Calculated properties

GGA-PBEsol gives Ru3ThSi2 (space group P6/mmm, #191) a cell volume V of 96.53 Å³ and a number of atoms in the cell of 6.
BLYP predicts that PtAg (space group P-6m2, #187) has a cell volume V (2 atoms) of 35.41 Å³ and a volume per atom of 17.71 Å³.
PET-OMat-S (machine-learned potential) gives Ag2CdSnSe4 (space group I-42m) a cell volume V (16 atoms) of 462.9 Å³.
OFR2 predicts that Sc2GeSe (space group R-3m) has a cell volume V (hexagonal axes) of 244.9 Å³ and a number of formula units Z of 3.
HSE06 hybrid DFT gives Y3Cu2Ag (space group P4/mmm) a cell volume V (Z = 1) of 133.6 Å³.
r2SCAN+U predicts that CrY2SbO7 (space group Imma, #74) has a cell volume V (Z = 4) of 529.3 Å³.
HSE06 hybrid DFT predicts that Cd2Pb2S3Te (space group R3m, #160) has a cell volume V (hexagonal axes) of 766.9 Å³, a number of formula units Z of 3 and a volume per atom of 31.95 Å³.
r2SCAN+rVV10 predicts that Ga2ICl7 (space group C2) has a cell volume V of 617.4 Å³ and a number of atoms in the cell of 20.
EAM (force field) gives AlNiCu (space group P3m1) (remark: doubtful: it relaxed to a cell whose proportions differ from the given one's by over 8%) a cell volume V of 39.30 Å³ and a number of atoms in the cell of 3.
r2SCAN meta-GGA gives Ca3MgS4 (space group Cmmm) a cell volume V (Z = 2) of 348.7 Å³ and a volume per atom of 21.80 Å³.
r2SCAN+rVV10 predicts that Ag4PbMg13In2Te20 (space group I-4) has a cell volume V of 2681 Å³, a number of atoms in the cell of 80 and a volume per atom of 33.51 Å³.
r2SCAN meta-GGA gives ScLaSe3 (space group Pnma, #62) a cell volume V of 519.0 Å³ and a number of formula units Z of 4.